compound  space group  case  theory  remark  result
AgZn2GaSe4  I-4, #82  -  r2SCAN meta-GGA  -  heat of formation -0.67 eV/atom
Ca3RhCu  Pmmn, #59  -  r2SCAN meta-GGA  -  second-order elastic constant C44 5.1 GPa; second-order elastic constant C55 21.7 GPa; second-order elastic constant C66 33.7 GPa
Sc2RuZn3 (01-12) surface  R-3m, #166  -  r2SCAN meta-GGA  -  γ_surf 1.63 J m⁻²
C5H10CdN4O4S2  P212121, #19  at a pressure of 4 GPa  rVV10  without LO-TO splitting  maximum zone-center phonon frequency (no LO-TO splitting) 3443 cm⁻¹
LaMn2AmO6  Pmc21, #26  -  r2SCAN+U  -  La 5d electron count per atom (filled states) 1.2; occupied La 5d band centre relative to the VBM -4.18 eV; La 4f electron count per atom (filled states) 0.2; occupied La 4f band centre relative to the VBM -3.18 eV; Mn 3d electron count per atom (filled states) 4.9; occupied Mn 3d band centre relative to the VBM -4.21 eV
La2NiGa10 (101) surface  I4/mmm, #139  outermost layer Ga, subsurface Ga, Ga, Ga and La  r2SCAN meta-GGA  -  outward displacement of the outermost Ga atoms relative to the slab centre -0.21 Å
NiCu  Pm-3m, #221  -  CHGNet 0.3.0 (machine-learned potential)  doubtful: the cell is unstable against strain in DFT  elastic tensor component C11 153.1 GPa; elastic tensor component C12 188.1 GPa; elastic tensor component C44 96.02 GPa
FeSbTe  P21/c, #14  -  r2SCAN meta-GGA  -  cell volume per atom 21.4 A^3/atom